Compound	Symmetry	Theory	Remark	Result
V-Ni-Be compound VNi3Be4	P4/mmm, No. 123	r2SCAN	-	unit cell volume 75.20 Å³; number of formula units Z 1
Cr-Ni-Ag compound CrNiAg2	I4/mmm, No. 139	r2SCAN	-	unit-cell volume 240.6 Å³; number of formula units Z 4; volume per atom 15.04 Å³
ordered LiBr0.5I0.5	P4/mmm, No. 123	PBEsol+D3	-	volume of the conventional unit cell (4 atoms) 89.09 Å³
Al4AsP3	P-43m, No. 215	GFN1-xTB (tight binding)	-	unit cell volume 171.4 Å³; number of formula units Z 1
tungsten nickel carbide (W2NiC2)	Imm2, No. 44	r2SCAN	-	volume of the unit cell 107.5 Å³; number of atoms in the cell 10; volume per atom 10.75 Å³
cadmium mercury zinc selenide (Cd3HgZnSe5)	Cm, No. 8	r2SCAN	-	unit cell volume 1105 Å³; number of atoms in the cell 40; volume per atom 27.62 Å³
Rh3BeCd	Pm-3m	r2SCAN	-	cell volume 71.55 Å³; number of formula units Z 1; volume per atom 14.31 Å³
SrSnO3	Imma	PBEsol+D3(BJ)	-	cell volume (Z = 4) 259.7 Å³
RuCoPtNi	Pmmm	PBE	doubtful	volume of the conventional unit cell (Z = 1) 52.04 Å³
pyrite-type NiS2	-	HSEsol	-	conventional cell volume (Z = 4) 181.3 Å³
indium aluminum arsenide (InAl5As6)	C222, No. 21	r2SCAN	-	volume of the unit cell (Z = 2) 568.5 Å³
zirconium vanadium nitride (ZrV2N)	Cmmm, No. 65	SevenNet-l3i5 (machine-learned potential)	-	unit-cell volume (8 atoms) 110.7 Å³
ordered W0.8Mo0.2	R-3m, No. 166	PBEsol	-	volume of the conventional unit cell (hexagonal axes) 234.3 Å³; number of atoms in the cell 15
lautite (CuAsS)	Pnma, No. 62	PBEsol	-	cell volume V (12 atoms) 226.4 Å³
PH4I	P4/nmm	r²SCAN+rVV10	-	conventional cell volume (12 atoms) 180.6 Å³
Ti-Pd-Cd compound Ti3Pd12Cd	P4/mmm, No. 123	BEEF-vdW	-	unit cell volume 252.8 Å³; number of formula units Z 1; volume per atom 15.80 Å³